Calculated properties

compound & space group & theory & result \\
\hline
ScInAlN3 & P3m1 & SevenNet-0+D3(BJ) (machine-learned potential) & conventional cell volume 64.67 Å³; number of atoms in the cell 6; volume per atom 10.78 Å³ \\
mercury(II) fluoride & Fm-3m & SevenNet-l3i5 (machine-learned potential) & conventional cell volume (12 atoms) 180.5 Å³; volume per atom 15.04 Å³ \\
rhombohedral chromium(III) iodide & - & r²SCAN+rVV10 & conventional cell volume (hexagonal axes) 818.5 Å³; number of atoms in the cell 24 \\
PbGe$_{3}$Te$_{4}$ & Pm & HSE06 & conventional cell volume (Z = 1) 236.5 Å³ \\
TaNbGaB & Cm & r²SCAN & conventional cell volume 240.1 Å³; number of atoms in the cell 16 \\
SrPtS$_{2}$O & Cmcm & r²SCAN & conventional cell volume (Z = 4) 395.2 Å³ \\
FeSi(PO$_{4}$)$_{2}$ & C2/m & r²SCAN+U & conventional cell volume (24 atoms) 247.9 Å³ \\
lead sulphide & Cmcm & rev-vdW-DF2 & conventional cell volume (Z = 4) 208.0 Å³; volume per atom 26.00 Å³ \\
ReMo$_{2}$Se$_{4}$Te$_{2}$ & P3m1 & r²SCAN+rVV10 & conventional cell volume 207.9 Å³; number of formula units Z 1 \\
Cs3RbLi2P2 & Pm & PET-MAD-S 1.6 (machine-learned potential) & conventional cell volume 273.9 Å³; number of formula units Z 1; volume per atom 34.24 Å³ \\
SrMg15B144N16 & R3m & r²SCAN & conventional cell volume (hexagonal axes, 528 atoms) 4176 Å³; volume per atom 7.910 Å³ \\
hexagonal antiperovskite Ba$_{3}$SbN & - & r²SCAN+rVV10 & conventional cell volume (Z = 2) 325.3 Å³ \\
ReRu & R-3m & PBEsol & conventional cell volume (hexagonal axes, 6 atoms) 83.97 Å³; volume per atom 13.99 Å³ \\
Ta6O & Fddd & r²SCAN & conventional cell volume 911.7 Å³; number of atoms in the cell 56 \\
ScBiS$_{3}$ & R3c & r²SCAN & conventional cell volume (hexagonal axes, 30 atoms) 721.2 Å³ \\
LiNbIrAl & P4$_{2}$22 & SevenNet-0 (machine-learned potential) & conventional cell volume 240.3 Å³; number of formula units Z 4; volume per atom 15.02 Å³ \\